When Cu<sub>2</sub>HfIn<sub>2</sub>Pd<sub>2</sub>Ti (P-4m2) is calculated with r2SCAN, the cell volume is 130.2 Å³ and the number of formula units Z is 1.
We ran r²SCAN+D4 on tetragonal platinum monosulfide and found that its cell volume is 73.96 Å³ and its number of formula units Z is 2.
We ran PBE on Ge<sub>8</sub>La<sub>3</sub>U (P-4m2) and found that its cell volume (Z = 1) is 282.8 Å³ and its volume per atom is 23.57 Å³.
When BiO<sub>7</sub>TlY<sub>2</sub> (C222<sub>1</sub>) is calculated with r2SCAN, the cell volume (Z = 4) is 619.1 Å³ and the volume per atom is 14.07 Å³.
When CsCl-type HfPt is calculated with PBEsol, the cell volume is 35.78 Å³ and the number of atoms in the cell is 2.
When CaO<sub>6</sub>Sc<sub>2</sub>Ti (R-3) is calculated with MS1, the cell volume (hexagonal axes, 30 atoms) is 406.8 Å³.
When C<sub>4</sub>Ta<sub>7</sub>Zr (Pm) is calculated with HSE06, the cell volume is 168.9 Å³ and the number of formula units Z is 1.
When InTi<sub>8</sub> (I4/mmm) is calculated with TM, the cell volume (18 atoms) is 314.6 Å³.